DFT results

We ran DFT (r2SCAN) on La₂Pt₄ZnGe₃ [P-4m2, #115] and found that its interband contribution to ε2 at 3 eV is 9.5 and its interband contribution to ε2 at 5 eV is 8.0.
When Nb₅Ag [Cmmm, #65] is calculated with DFT (r2SCAN), the interband contribution to ε2 at 3 eV is 18 and the interband contribution to ε2 at 5 eV is 11.
When Pd₆Au₅Sn [Immm, #71] is calculated with DFT (r2SCAN), the interband contribution to ε2 at 3 eV is 9.2 and the interband contribution to ε2 at 5 eV is 5.5.
We ran DFT (r2SCAN) on Ba₂GeSi₃ [Fmmm, #69] and found that its interband contribution to ε2 at 3 eV is 7.7 and its interband contribution to ε2 at 5 eV is 7.3.
We ran DFT (r2SCAN) on Sc4Rh7P6 [Im-3m] and found that its interband contribution to ε2 at 0.5 eV is 15, its interband contribution to ε2 at 0.75 eV is 11, its interband contribution to ε2 at 1 eV is 32, its interband contribution to ε2 at 1.25 eV is 22, its interband contribution to ε2 at 1.5 eV is 28 and its interband contribution to ε2 at 2 eV is 15.
When Ba2Y2Bi2S [I4/mmm] is calculated with r2SCAN+rVV10, the interband contribution to ε2 at 0.5 eV is 30, the interband contribution to ε2 at 0.75 eV is 13, the interband contribution to ε2 at 1 eV is 8.1, the interband contribution to ε2 at 1.25 eV is 6.0, the interband contribution to ε2 at 1.5 eV is 5.1 and the interband contribution to ε2 at 2 eV is 9.6.
When La₂IrS [R-3m, #166] is calculated with r2SCAN+rVV10, the interband contribution to ε2 at 3 eV is 9.0 and the interband contribution to ε2 at 5 eV is 9.3.
We ran DFT (r2SCAN) on NiPd₂S₂ [Ibam, #72] and found that its interband contribution to ε2 at 3 eV is 8.7 and its interband contribution to ε2 at 5 eV is 4.5.